Simulation summary

r2SCAN+U run on rhombohedral KCr(CO₃)₂ (R3̄) finished: NV (300 K) = 1.2e+21 cm^-3, splitting between the top valence band and the next same-spin band = 0.00 eV, splitting between the highest spin-up and highest spin-down valence states = 0.49 eV
r2SCAN+U run on orthorhombic Zn₃Mn₂O₇ (Cmc2₁) finished: NV (300 K) = 5.5e+20 cm^-3, splitting between the top valence band and the next same-spin band = 0.00 eV, splitting between the highest spin-up and highest spin-down valence states = 0.08 eV
r2SCAN+U run on RbCeBr3 (Pnma) finished: NV (300 K) = 8.3e+19 cm^-3, splitting between the top valence band and the next same-spin band = 0.00 eV
r2SCAN+rVV10 run on monoclinic PuS₂Cl₂ (C2/m) finished: NV (300 K) = 7.1e+20 cm^-3, splitting between the top valence band and the next same-spin band = 0.02 eV